Calculated properties

Ge2N2O [No. 36] / DFT (PBEsol) / volume of the unit cell 277.2 Å³ / number of formula units Z 4
TaNbWRu3 [No. 99] / DFT (PBEsol) / volume of the unit cell 91.52 Å³ / number of formula units Z 1
Ag3ScZrTe5 [No. 11] / r2SCAN+rVV10 / volume of the unit cell 1598 Å³ / number of atoms in the cell 60
GaAlN2 [No. 115] / PET-OMAD-S+D3(BJ) (machine-learned potential) / volume of the unit cell 85.95 Å³ / number of formula units Z 2 / volume per atom 10.74 Å³
monoclinic GaTe [C2/m] / DFT (r2SCAN) / volume of the unit cell (24 atoms) 770.4 Å³ / volume per atom 32.10 Å³
HfZrN2 [P-6m2] / DFT (PBEsol) / volume of the unit cell 46.36 Å³ / number of formula units Z 1
H5P3O10 [No. 1] / DFT (r2SCAN) / volume of the unit cell (Z = 1) 185.8 Å³ / volume per atom 10.32 Å³
Ti2TaVSi4 [No. 25] / DFT (PBE) / volume of the unit cell 117.1 Å³ / number of formula units Z 1 / volume per atom 14.64 Å³
K2PtCl6-type rubidium hexachlorotitanate / DFT (PBEsol) / volume of the unit cell 961.0 Å³ / number of formula units Z 4
Gd4ZrNiBi9 [P2/c] / PBE+U / volume of the unit cell (30 atoms) 872.1 Å³
WMoRhRu [No. 47] / DFT (r2SCAN) / volume of the unit cell 58.39 Å³ / number of atoms in the cell 4
1T-HfSe2 [P-3m1] / r2SCAN+rVV10 / volume of the unit cell (3 atoms) 75.69 Å³
Hf2Mo3 [No. 166] / DFT (r2SCAN) / volume of the unit cell (hexagonal axes) 263.9 Å³ / number of formula units Z 3 / volume per atom 17.59 Å³
MoNi3Pd3 [No. 176] / DFT (r2SCAN) / volume of the unit cell 182.6 Å³ / number of atoms in the cell 14
Mg4La2AlInO2 [No. 139] / DFT (PBEsol) / volume of the unit cell 403.4 Å³ / number of atoms in the cell 20
BiIn3S2Te4 [No. 160] / HSE06+D3(BJ) / volume of the unit cell (hexagonal axes) 821.0 Å³ / number of atoms in the cell 30 / volume per atom 27.37 Å³